First-principles data

| compound | symmetry | method | result |
|---|---|---|---|
| Cl8LiNaY2 | Cmmm, No. 65 | r2SCAN+rVV10 | volume of the unit cell 622.1 Å³; number of atoms in the cell 24 |
| NbO5Ta | P21/m, No. 11 | DFT-PBEsol | conventional cell volume 193.6 Å³; number of atoms in the cell 14 |
| Al2NiPt | Pmn21, No. 31 | DFT-PBE | volume of the unit cell (Z = 2) 112.5 Å³; volume per atom 14.06 Å³ |
| SnGeO4 | Cmmm | rSCAN | unit cell volume 127.2 Å³; number of formula units Z 2; volume per atom 10.60 Å³ |
| AgKSe | P63/mmc, No. 194 | PET-MAD-S 1.6 (machine-learned potential) | cell volume 164.9 Å³; number of atoms in the cell 6 |
| Ge2SiSn | Pmm2, No. 25 | DFT (LDA) | conventional cell volume 95.24 Å³; number of atoms in the cell 4 |
| F5NaTc | C2/c, No. 15 | DFT-r2SCAN | cell volume (28 atoms) 421.4 Å³ |
| Hf2Se6Ti | C2/m, No. 12 | optB88-vdW | unit cell volume (18 atoms) 440.7 Å³ |
| Pd2Pt3Sr | P6/mmm, No. 191 | DFT-PBEsol | cell volume V (Z = 1) 108.8 Å³; volume per atom 18.13 Å³ |
| AuLaSe2 | Pnnm, No. 58 | PET-OMat-S (machine-learned potential) | volume of the conventional unit cell (8 atoms) 233.0 Å³ |
| Au2PdSn | P-6m2, No. 187 | MACE-MPA-0 (machine-learned potential) | unit cell volume 87.28 Å³; number of formula units Z 1; volume per atom 21.82 Å³ |
| CrMo7 | R-3m, No. 166 | DFT-r2SCAN | conventional cell volume (hexagonal axes) 733.9 Å³; number of formula units Z 6; volume per atom 15.29 Å³ |